First-principles data

r2SCAN run on lanthanum cobalt arsenide (LaCo2As2) (I4/mmm, no. 139) finished: bulk modulus = 100 GPa
AFQMC, under hydrostatic pressure run on CaTiSiO5 (C2/c), on the r2SCAN structure (remark: in a supercell of 16 atoms, carried to the infinite crystal by the RPA) finished: bulk modulus = 134 GPa; vs experimental value: bulk modulus 131.4 GPa (titanite A2/a, isothermal, high-pressure A2/a phase, fit to data above 3.6 GPa, K' fixed at 4, high-pressure X-ray diffraction)
r2SCAN+rVV10 run on C8H8Br2N2O3 (Cc, no. 9) finished: bulk modulus = 15 GPa
r2SCAN run on intermetallic Cu2In2Sn (C2/c, no. 15) finished: bulk modulus = 70 GPa
r2SCAN run on orthorhombic ZnSiN2 finished: bulk modulus = 214 GPa
r2SCAN+U run on zinc manganese tin oxide (ZnMnSnO4) (Imma, no. 74) finished: bulk modulus = 152 GPa
r2SCAN run on intermetallic Sc2CoAgGa4 (Amm2, no. 38) finished: bulk modulus = 105 GPa
r2SCAN+rVV10 run on C14H8Mn2N2O10 (P21/c) finished: bulk modulus = 27 GPa